First-principles data

crystal  symmetry  functional  result
Y2V2O7  P-1  r²SCAN+U  effective mass of electrons at an angle of 12° to the crystallographic a axis 4.5 m_e; me* at 6° from [01−1] 9.7 m_e; me* at 14° from [1−1−1] 13 m_e
AlMoO4  Cmmm  r²SCAN+U  electron effective mass along the b axis 3.1 m_e; electron effective mass along c 3.5 m_e; effective electron mass in the a direction 4.7 m_e
Cs3PmDy2Te6  C2/m, No. 12  r²SCAN+rVV10  electron effective mass along the b axis 0.41 m_e; effective electron mass in the a direction 0.41 m_e; effective mass of electrons along the ab-plane normal 0.61 m_e
NaAlSn2F8  P-1, No. 2  r2SCAN  me* at 10° from the (010) plane normal 0.80 m_e; me* at 12° from [10−1] 1.2 m_e; me* at 13° from [101] 2.6 m_e
Cs2Li2NpS4  C2/m, No. 12  r²SCAN+rVV10  electron effective mass along the b axis 3.0 m_e
Sn3As2S6  P-3, No. 147  r²SCAN+rVV10  electron eff. mass (ab plane) 0.55 m_e; electron effective mass along c 0.50 m_e
ordered CaBr1.5Cl0.5  P-3m1, No. 164  r²SCAN+rVV10  electron eff. mass (ab plane) 0.82 m_e; electron effective mass along c 2.2 m_e
K6Be8O11  P-1, No. 2  r2SCAN  me* at 28° from [110] 0.49 m_e; me* at 16° from [011] 0.61 m_e; me* at 14° from [1−11] 0.63 m_e
SbSeCl  Pnma, No. 62  r²SCAN+rVV10  electron effective mass along the b axis 0.27 m_e; effective electron mass in the a direction 0.70 m_e; electron effective mass along c 1.2 m_e
NiFeNbO4F2  Pm, No. 6  r²SCAN+U  electron effective mass along the b axis 15 m_e; effective electron mass in the a direction 27 m_e
KH2SeI  Pmma, No. 51  r²SCAN+rVV10  electron effective mass along c 0.34 m_e; electron effective mass along the b axis 0.43 m_e; effective electron mass in the a direction 0.47 m_e
Rb2CuBrCl3  Aea2  r²SCAN+rVV10  electron effective mass along the b axis 2.7 m_e; effective electron mass in the a direction 2.7 m_e
Tl2Fe2Br7  Cm, No. 8  r²SCAN+U+rVV10  electron effective mass along a direction 9° from [001] 8.1 m_e; electron effective mass at 9° from the normal to the bc plane 19 m_e; electron effective mass along the b axis 22 m_e
Nd4Zr3O12  P-1, No. 2  r2SCAN  effective electron mass along a direction 5° from [010] 1.2 m_e; effective mass of electrons at an angle of 5° to the normal of the ab plane 1.4 m_e; electron effective mass at 8° from the normal to the bc plane 7.8 m_e
YZn3N3  P63/mmc  r2SCAN  electron eff. mass (ab plane) 0.17 m_e; electron effective mass along c 0.19 m_e
Ni2PdF8  C2/m, No. 12  r²SCAN+U  effective mass of electrons at an angle of 2° to the crystallographic a axis 3.7 m_e; electron effective mass along the b axis 4.0 m_e; effective mass of electrons at an angle of 2° to the normal of the ab plane 31 m_e